[r2SCAN+rVV10] CuPS4 (C2/c), at 300 K: lattice thermal conductivity within one 100 nm grain (a) = 4.8 W/(m K), lattice thermal conductivity within one 100 nm grain (b) = 0.44 W/(m K), lattice thermal conductivity within one 100 nm grain (c) = 0.60 W/(m K)
[r2SCAN] B2 O6 Pt1 Sr1 (R-3), at 300 K: lattice thermal conductivity within one 100 nm grain (a) = 7.7 W/(m K), lattice thermal conductivity within one 100 nm grain (b) = 7.7 W/(m K), lattice thermal conductivity within one 100 nm grain (c) = 3.2 W/(m K)
[r2SCAN] ZrF4 (P42/m), at 600 K: lattice thermal conductivity within one 100 nm grain (a) = 2.2 W/(m K), lattice thermal conductivity within one 100 nm grain (b) = 2.2 W/(m K), lattice thermal conductivity within one 100 nm grain (c) = 2.9 W/(m K)
[r2SCAN+U+rVV10] vanadium(III) chloride (VCl3) (P-1), at 600 K: lattice thermal conductivity within one 100 nm grain (a) = 2.4 W/(m K), lattice thermal conductivity within one 100 nm grain (b) = 2.3 W/(m K), lattice thermal conductivity within one 100 nm grain (c) = 0.90 W/(m K)
[r2SCAN] Cu1 N1 S1 Zr1 (R-3m), at 300 K: lattice thermal conductivity within one 100 nm grain (a) = 3.0 W/(m K), lattice thermal conductivity within one 100 nm grain (b) = 3.0 W/(m K), lattice thermal conductivity within one 100 nm grain (c) = 1.6 W/(m K)
[r2SCAN+rVV10] Ba2ScInS5 (Cmc21), at 600 K: lattice thermal conductivity within one 100 nm grain (a) = 1.4 W/(m K), lattice thermal conductivity within one 100 nm grain (b) = 0.61 W/(m K), lattice thermal conductivity within one 100 nm grain (c) = 0.77 W/(m K)
[r2SCAN] PrSF (P4/nmm), at 300 K: lattice thermal conductivity within one 100 nm grain (a) = 4.1 W/(m K), lattice thermal conductivity within one 100 nm grain (b) = 4.1 W/(m K), lattice thermal conductivity within one 100 nm grain (c) = 3.5 W/(m K)
[r2SCAN] CaGeF6 (R-3), at 300 K: lattice thermal conductivity within one 100 nm grain (a) = 1.4 W/(m K), lattice thermal conductivity within one 100 nm grain (b) = 1.4 W/(m K), lattice thermal conductivity within one 100 nm grain (c) = 1.8 W/(m K)